Calculated properties

Formula; Space group; Case; Functional; Outer atoms move out from slab middle (Mo) [Å]; Outer atoms move out from slab middle (Zn) [Å]
Ti6Mo2Zn; C2/m; (010) surface, ending in Ti6Mo2Zn over Ti6Mo2Zn; r2SCAN meta-GGA; -0.12; -0.23